Calculated properties

Y₂Co₂Se₅ in Cm by r²SCAN+rVV10 => unit cell volume 2704 Å³, number of atoms in the cell 108
Lu₅Rh₃ in P6₃/mcm by r2SCAN meta-GGA => unit cell volume 343.8 Å³, number of formula units Z 2
K₂NaRuO₄ in P2/c by r2SCAN meta-GGA => unit cell volume (Z = 2) 220.6 Å³
In₂GaAl₂Sb₅ in R3m by PET-MAD-S 1.6 (machine-learned potential) => unit cell volume (hexagonal axes, 30 atoms) 946.1 Å³, volume per atom 31.54 Å³
Sn₅AsP₄ in Immm by r2SCAN meta-GGA => unit cell volume 437.4 Å³, number of atoms in the cell 20, volume per atom 21.87 Å³
NbW₃Mo₈ in Cmmm by DFT (PBEsol) => unit cell volume 373.8 Å³, number of atoms in the cell 24
Ca6SeTe3S2 in C2 by r2SCAN meta-GGA => unit cell volume (Z = 2) 677.6 Å³
Pb₃S₂Se in Immm by MACE-MPA-0 (machine-learned potential) => unit cell volume 339.0 Å³, number of atoms in the cell 12, volume per atom 28.25 Å³
Cd7S4Te2Se in Imm2 by HSE06 hybrid DFT => unit cell volume (Z = 2) 798.4 Å³
Ba₃PbF₈ in I4/mmm by r2SCAN meta-GGA => unit cell volume (Z = 2) 459.8 Å³
RbAuBi₂ in P2/m by r²SCAN+rVV10 => unit cell volume 138.3 Å³, number of atoms in the cell 4
ZrSb₃ in Im-3m by r²SCAN+rVV10 => unit cell volume 222.6 Å³, number of formula units Z 2
NiPd₃Cu₈Si₄ in Immm by PET-OMat-S (machine-learned potential) => unit cell volume (Z = 2) 401.3 Å³
low-temperature orthorhombic La₂NiO₄ by r²SCAN+U => unit cell volume (28 atoms) 382.2 Å³, volume per atom 13.65 Å³
eta-AuSn₄ in Ccce by DFT-LDA => unit cell volume 484.2 Å³, number of atoms in the cell 20
Tl2BiTe3 in Immm by r²SCAN+rVV10 => unit cell volume (Z = 2) 400.1 Å³
Cs₄Sn₃Br₁₀ in I4/mmm by r²SCAN+rVV10 => unit cell volume 1357 Å³, number of formula units Z 2
cubic barium zirconate by MACE-MPA-0+D3(BJ) (machine-learned potential) => unit cell volume (Z = 1) 75.86 Å³
K₃GdI₃Cl₃ in R3 by r²SCAN+rVV10 => unit cell volume (hexagonal axes) 1158 Å³, number of formula units Z 3
zinc telluride (ZnTe) by r²SCAN+D4 => unit cell volume (8 atoms) 225.8 Å³
KMgVO4 in I-4 by r2SCAN meta-GGA => unit cell volume (14 atoms) 242.5 Å³
LaPr₇Ni₈Bi₈ in F-43m by HSE06 hybrid DFT => unit cell volume 2331 Å³, number of atoms in the cell 96
Y₂MoWAs₆ in Pm by MS-B86bl => unit cell volume 304.4 Å³, number of formula units Z 1
Hf₂Ir in I4/mmm by DFT (PBEsol) => unit cell volume 108.9 Å³, number of atoms in the cell 6, volume per atom 18.15 Å³
CuBiS₂ in R3m by DFT (PBEsol) => unit cell volume (hexagonal axes) 270.6 Å³, number of atoms in the cell 12
V₂Al in Cmcm by HISS => unit cell volume (12 atoms) 162.4 Å³, volume per atom 13.53 Å³
ZnBeTe2 in I-42d by r2SCAN meta-GGA => unit cell volume 406.9 Å³, number of atoms in the cell 16
filled skutterudite PrFe₄P₁₂ by DFT (PBE) => unit cell volume (Z = 2) 477.4 Å³
CsHg2GaSe4 in I222 by HSE06 hybrid DFT => unit cell volume 547.5 Å³, number of atoms in the cell 16
Na₂ZnTiO₄ in P2/c by r2SCAN meta-GGA => unit cell volume (16 atoms) 170.1 Å³
CaZnGe in P4/nmm by PET-OMAD-S (machine-learned potential) => unit cell volume 121.9 Å³, number of atoms in the cell 6, volume per atom 20.32 Å³
SnSi5 in P-3m1 by DFT-LDA => unit cell volume 255.7 Å³, number of formula units Z 2